Simulation summary

Compound  Space group  Theory  Result
MgAs₂P₂  P2₁/c  SCAN+rVV10  median of the optical transition energies 4.354 eV
Ba2SiGeN4  I-4  DFT (r2SCAN)  median of the optical transition energies 7.165 eV; enthalpy of mixing ΔH_mix from the I-42d end members BaSiN₂ and BaGeN₂ 11.62 meV/atom
Ga₂SiO₅  Cmcm  DFT-PBEsol  median of the optical transition energies 10.70 eV
K₂Zr₂O₅  C2/m  DFT-PBEsol  median of the optical transition energies 8.334 eV
Zn₂LiGaSe₄  Amm2  DFT-PBEsol  median of the optical transition energies 4.890 eV